crystal & space group & case & theory & remark & result \\
\hline
rhombohedral Ag₂Cr₃TaS₈ & No. 166 & spins 120° order & PBEsol & - & ⟨dNN⟩ 2.395 Å \\
orthorhombic VMnRuPt & No. 47 & - & r²SCAN & - & occupation n_3d per V atom 3.8; vanadium 3d band centre (filled states only, Fermi level at zero) -2.15 eV; occupation n_3d per Mn atom 5.5; manganese 3d band centre (filled states only, Fermi level at zero) -2.85 eV; occupation n_4d per Ru atom 7.4; ruthenium 4d band centre (filled states only, Fermi level at zero) -2.61 eV \\
rhombohedral HfZr₂NbN₄ & No. 160 & (112̄0) surface, 6.4 Å film & HSE06 & doubtful: it includes the strain energy of another functional's geometry & surface energy per unit area 2.7 J/m^2 \\
tetragonal Ta₄Pt₅Sn₅ & No. 82 & - & r²SCAN & - & occupation n_5p per Sn atom 2.9; occupied Sn 5p band center relative to the valence band maximum -2.89 eV \\
AgAlP2S6 & C2 & holes & r²SCAN + spin-orbit coupling & - & thermopower S with 1e+18 carriers/cm³ at 600 K 682 μV K⁻¹; thermopower S with 1e+19 carriers/cm³ at 600 K 484 μV K⁻¹; thermopower S with 1e+20 carriers/cm³ at 600 K 295 μV K⁻¹; thermopower S with 1e+21 carriers/cm³ at 600 K 131 μV K⁻¹ \\
HgC4N2H4Cl2 & C2/m & - & r²SCAN+rVV10 & - & b-axis hole effective mass 0.85 m₀; hole effective mass at 15° from the normal to the ab plane 2.4 m₀; hole effective mass at 15° from the a axis 6.4 m₀ \\
Sr6PtN & C2/m & - & r²SCAN+rVV10 & - & formation energy -0.5 eV/atom \\
hexagonal RbY₂Sc₂Hf₂B₁₀O₂ & No. 187 & - & r²SCAN & - & formation energy -1.3 eV/atom \\
cubic Ca₂NH & No. 227 & positive charge carriers (holes) & HSE06 + spin-orbit coupling & - & max. power factor/τ (T = 300 K) 17 ×10¹⁰ W/(m K² s); max. power factor/τ (T = 600 K) 23 ×10¹⁰ W/(m K² s); max. power factor/τ (T = 900 K) 25 ×10¹⁰ W/(m K² s) \\
orthorhombic CaSn₂Te₃ & No. 71 & at 300 K & r²SCAN+rVV10 & - & median mean free path (MFP) of heat-conducting phonons 4.7 nm; thermal-conductivity-weighted median phonon group velocity 1.5 km/s; median lifetime of the phonons responsible for heat conduction 2.7 ps \\
ZnV4S8 & F-43m & - & r²SCAN & - & occupation n_3d per Zn atom 10; occupied Zn 3d band center relative to the valence band maximum -6.47 eV; occupation n_3d per V atom 3.7; occupied V 3d band center relative to the valence band maximum -2.19 eV; occupation n_3p per S atom 4.6; occupied S 3p band center relative to the valence band maximum -3.03 eV \\
monoclinic Ru₃Ni₂Al₅ & No. 10 & - & MACE-MPA-0 (machine-learned potential) & without LO-TO splitting & maximum zone-center phonon frequency (no LO-TO splitting) 386 cm^-1 \\
In5P4As & R-3m & (11-20) surface, 7.7 Å film & r²SCAN+SOC & - & calculated energy band gap 0.0 eV \\
rhombohedral Hg₆S₃Se₂Te & No. 160 & - & MACE-MPA-0 (machine-learned potential) & without LO-TO splitting & maximum zone-center phonon frequency (no LO-TO splitting) 244 cm^-1 \\
trigonal RbMnGaF₆ & No. 149 & - & r²SCAN+U & - & saturation magnetisation μ_0M_s 0.38 T \\
tetragonal Sr₂MgCu₃Sn₄ & No. 115 & - & r²SCAN & - & Re(ε) at 633 nm -1.4; Im(ε) at 633 nm 7.9 \\